HfNbVN3 (P312) was studied in DFT (PBEsol), where its net magnetic moment equals 0.46 μB per formula unit.

Within DFT (PBEsol), Fe3Co4Sn2 (P-3m1) (remark: another spin order may be lower) is found to have a net magnetic moment of 13.26 μB per formula unit.